compound & space group & theory & result \\
\hline
W2BaO6 & P-31m & r²SCAN & cell volume V (Z = 1) 139.7 Å³ \\
In4PAs3 & R3m & PET-OMat-S+D3(BJ) (machine-learned potential) & cell volume V (hexagonal axes) 667.6 Å³; number of formula units Z 3 \\
NbTa2PO10 & Pm & PBE & cell volume V (14 atoms) 187.0 Å³; volume per atom 13.36 Å³ \\
Be2Zn3CdSe4Te2 & P1 & PBEsol & cell volume V 275.4 Å³; number of formula units Z 1 \\
CO2 phase I & - & r2SCAN+rVV10 & cell volume V 161.2 Å³; number of atoms in the cell 12 \\
Al4HgNi & R-3m & PBEsol & cell volume V (hexagonal axes, 18 atoms) 311.2 Å³; volume per atom 17.29 Å³ \\
GaAu & Pnma & PET-MAD-S 1.6 (machine-learned potential) & cell volume V 142.4 Å³; number of atoms in the cell 8; volume per atom 17.80 Å³ \\
V3C & Pmmn & r²SCAN & cell volume V 92.16 Å³; number of atoms in the cell 8; volume per atom 11.52 Å³ \\
Ga2Cu2YBa & P-3m1 & r²SCAN & cell volume V (Z = 1) 136.9 Å³; volume per atom 22.82 Å³ \\
Al2SeS & R3m & LDA & cell volume V (hexagonal axes) 268.0 Å³; number of formula units Z 3 \\
Fe6YNaO8 & R-3 & PBE+U & cell volume V (hexagonal axes, 48 atoms) 581.8 Å³ \\
PbSnSi4Ge6 & C2 & PBE & cell volume V 596.7 Å³; number of atoms in the cell 24; volume per atom 24.86 Å³ \\
Rb4STe & R-3m & WC & cell volume V (hexagonal axes) 790.1 Å³; number of formula units Z 3 \\
Co2NiTlS6 & P-31m & r²SCAN & cell volume V 206.2 Å³; number of formula units Z 1 \\
ScBa2LiO4 & Cmc21 & PBE & cell volume V (32 atoms) 546.9 Å³; volume per atom 17.09 Å³ \\
Zr3VIn2C2 & P3m1 & r²SCAN & cell volume V (Z = 1) 137.1 Å³; volume per atom 17.13 Å³ \\
CrV3Zr4Ge4 & C2/m & SevenNet-0 (machine-learned potential) & cell volume V 405.9 Å³; number of atoms in the cell 24 \\
Ni2CoFeSi8 & Cm & SevenNet-0 (machine-learned potential) & cell volume V 315.5 Å³; number of formula units Z 2 \\
Y4Si3Ge & Cm & r²SCAN & cell volume V 351.5 Å³; number of formula units Z 2 \\
Al2GaSc2N5 & R3m & r2SCAN+D3(BJ) & cell volume V (hexagonal axes) 288.6 Å³; number of formula units Z 3 \\
ZnFe2Se4 & Fd-3m & MACE-MPA-0 (machine-learned potential) & cell volume V 1072 Å³; number of atoms in the cell 56; volume per atom 19.15 Å³ \\
La2Mg3SiP6 & Pnma & r²SCAN & cell volume V (48 atoms) 1014 Å³ \\
Bi2MgCaK2 & Pmc21 & r2SCAN+rVV10 & cell volume V 398.3 Å³; number of formula units Z 2 \\
AlCoAg & I4mm & PBE & cell volume V 84.77 Å³; number of atoms in the cell 6 \\
CsYS2 & R-3m & PET-OMat-S (machine-learned potential) & cell volume V (hexagonal axes) 353.0 Å³; number of formula units Z 3 \\
GaPt2La & P63/mmc & SevenNet-0 (machine-learned potential) & cell volume V (Z = 2) 168.6 Å³; volume per atom 21.07 Å³ \\
Ca2SiSe4 & Cmmm & r²SCAN & cell volume V 380.7 Å³; number of formula units Z 2 \\
Zn2PtAg & P4/mmm & PBEsol & cell volume V 57.93 Å³; number of atoms in the cell 4; volume per atom 14.48 Å³ \\
PuPdSn & P63/mmc & r²SCAN & cell volume V 128.5 Å³; number of formula units Z 2 \\
Na2InGaS4 & I-4 & r²SCAN & cell volume V 394.0 Å³; number of atoms in the cell 16 \\
Ni4Zr3Ge4 & Immm & PET-OMat-S (machine-learned potential) & cell volume V 335.2 Å³; number of formula units Z 2 \\
Zn19Ni10Ca & P4/m & r²SCAN & cell volume V 394.2 Å³; number of atoms in the cell 30 \\